Computed values

crystal; space group; theory; result
RbYb(SO4)2; P2/c, No. 13; r2SCAN; "cell volume 340.6 Å³; number of formula units Z 2"
RuCo2Ir2ZnGa2; P4mm, No. 99; HISS; "cell volume 106.5 Å³; number of formula units Z 1; volume per atom 13.31 Å³"
intermetallic NbMo5PtAl; Pmm2, No. 25; r2SCAN; "cell volume 125.0 Å³; number of atoms in the cell 8"
ordered La2S2Te0.5Se0.5; C2/m, No. 12; PBEsol; "cell volume 669.9 Å³; number of atoms in the cell 20"
Mg3Cd2ZnO6; Amm2; r2SCAN+rVV10; cell volume (24 atoms) 296.4 Å³
intermetallic YRhIn5; P4/mmm, No. 123; r2SCAN; "cell volume 159.6 Å³; number of formula units Z 1"
MnP-type iron arsenide; Pnma, No. 62; r2SCAN; cell volume (8 atoms) 112.1 Å³
Ti4GaSn; P-6m2; PBEsol; "cell volume 100.2 Å³; number of atoms in the cell 6"